Calculations on ordered Cd0.25Zn0.75O (space group P-43m) with r2SCAN yield an average volume per atom of 12.8 A^3/atom. With PBEsol, we obtain for Pd3Rh2 (space group R-3m) (ε_[1-100] = -0.8%, uniaxial) an average volume per atom of 14.1 A^3/atom.